Computed values

Crystal	Symmetry	Functional	Result
C32H30N4O4	P-1	r²SCAN+rVV10	electrons per atom (filled shells, C 2p) 2.8; band centre from the valence band top (filled shells, C 2p) -4.90 eV; electrons per atom (filled shells, H 1s) 0.7; band centre from the valence band top (filled shells, H 1s) -5.70 eV; electrons per atom (filled shells, O 2p) 4.6; band centre from the valence band top (filled shells, O 2p) -3.72 eV
LaSc2Cu	P4/mmm	r2SCAN	electrons per atom (filled shells, La 5d) 2.7; band centre from the Fermi level (filled shells, La 5d) -0.98 eV; electrons per atom (filled shells, La 4f) 0.1; band centre from the Fermi level (filled shells, La 4f) -0.53 eV; electrons per atom (filled shells, Sc 3d) 1.8; band centre from the Fermi level (filled shells, Sc 3d) -1.35 eV
Bi2Sr2Zn	Pbcm	r²SCAN+rVV10	electrons per atom (filled shells, Zn 3d) 10; band centre from the valence band top (filled shells, Zn 3d) -7.86 eV; electrons per atom (filled shells, Bi 6s) 1.8; band centre from the valence band top (filled shells, Bi 6s) -10.87 eV; electrons per atom (filled shells, Bi 6p) 4.7; band centre from the valence band top (filled shells, Bi 6p) -2.06 eV
monoclinic Ag3O4V	-	r2SCAN	electrons per atom (filled shells, Ag 4d) 9.8; band centre from the valence band top (filled shells, Ag 4d) -2.87 eV; electrons per atom (filled shells, V 3d) 3.0; band centre from the valence band top (filled shells, V 3d) -4.55 eV; electrons per atom (filled shells, O 2p) 4.9; band centre from the valence band top (filled shells, O 2p) -4.05 eV
La2MgY2	C2/m	r2SCAN	electrons per atom (filled shells, La 5d) 2.6; band centre from the Fermi level (filled shells, La 5d) -0.99 eV; electrons per atom (filled shells, La 4f) 0.1; band centre from the Fermi level (filled shells, La 4f) -0.50 eV; electrons per atom (filled shells, Y 4d) 2.0; band centre from the Fermi level (filled shells, Y 4d) -0.85 eV
K4TlAt5	I4/mmm	r²SCAN+rVV10	electrons per atom (filled shells, K 3p) 6.0; band centre from the valence band top (filled shells, K 3p) -13.32 eV; electrons per atom (filled shells, Tl 6s) 2.0; band centre from the valence band top (filled shells, Tl 6s) -4.30 eV; electrons per atom (filled shells, Tl 6p) 1.0; band centre from the valence band top (filled shells, Tl 6p) -2.62 eV
CaH6KRh	F-43m	r2SCAN	electrons per atom (filled shells, K 3p) 6.0; band centre from the valence band top (filled shells, K 3p) -11.26 eV; electrons per atom (filled shells, Rh 4d) 8.4; band centre from the valence band top (filled shells, Rh 4d) -0.93 eV; electrons per atom (filled shells, H 1s) 1.3; band centre from the valence band top (filled shells, H 1s) -1.70 eV
Co2Cr6CuSe12	C2/m	r2SCAN	electrons per atom (filled shells, Cu 3d) 9.7; band centre from the Fermi level (filled shells, Cu 3d) -2.33 eV; electrons per atom (filled shells, Co 3d) 7.5; band centre from the Fermi level (filled shells, Co 3d) -2.81 eV; electrons per atom (filled shells, Cr 3d) 4.8; band centre from the Fermi level (filled shells, Cr 3d) -2.27 eV
Bi6Ti3MoO18	P1	r2SCAN	electrons per atom (filled shells, Bi 6s) 1.8; band centre from the valence band top (filled shells, Bi 6s) -8.00 eV; electrons per atom (filled shells, Bi 6p) 1.3; band centre from the valence band top (filled shells, Bi 6p) -3.51 eV; electrons per atom (filled shells, Ti 3d) 2.0; band centre from the valence band top (filled shells, Ti 3d) -3.05 eV
Ag2CeCl9K3	P-3m1	r²SCAN+rVV10	electrons per atom (filled shells, K 3p) 6.0; band centre from the valence band top (filled shells, K 3p) -13.43 eV; electrons per atom (filled shells, Ag 4d) 9.8; band centre from the valence band top (filled shells, Ag 4d) -2.43 eV; electrons per atom (filled shells, Ce 5d) 2.0; electrons per atom (filled shells, Ce 4f) 1.0
Pd3Cu2In	Cmmm	r2SCAN	electrons per atom (filled shells, In 5p) 2.1; band centre from the Fermi level (filled shells, In 5p) -3.95 eV
AgF6Li2	P42/mnm	r2SCAN	electrons per atom (filled shells, Ag 4d) 8.6; band centre from the valence band top (filled shells, Ag 4d) -4.89 eV; electrons per atom (filled shells, F 2p) 5.6; band centre from the valence band top (filled shells, F 2p) -2.55 eV
Al4Mn3O12Y	Im-3	r²SCAN+U	electrons per atom (filled shells, Y 4d) 1.1; band centre from the valence band top (filled shells, Y 4d) -2.88 eV; electrons per atom (filled shells, Mn 3d) 4.9; band centre from the valence band top (filled shells, Mn 3d) -3.07 eV; electrons per atom (filled shells, Al 3p) 0.7; band centre from the valence band top (filled shells, Al 3p) -4.21 eV
Cu2LaZn	Pnma	r2SCAN	electrons per atom (filled shells, La 5d) 2.7; band centre from the Fermi level (filled shells, La 5d) -2.35 eV; electrons per atom (filled shells, La 4f) 0.2; band centre from the Fermi level (filled shells, La 4f) -1.68 eV; electrons per atom (filled shells, Cu 3d) 9.7; band centre from the Fermi level (filled shells, Cu 3d) -3.17 eV
C6ScTa5	C2/m	r2SCAN	electrons per atom (filled shells, Sc 3d) 1.9; electrons per atom (filled shells, Ta 5d) 3.6; electrons per atom (filled shells, C 2p) 3.4; band centre from the Fermi level (filled shells, C 2p) -4.49 eV
Au4In2Bi	C2/c	r2SCAN	electrons per atom (filled shells, Bi 6s) 1.9; band centre from the Fermi level (filled shells, Bi 6s) -10.93 eV; electrons per atom (filled shells, Bi 6p) 3.2; band centre from the Fermi level (filled shells, Bi 6p) -3.33 eV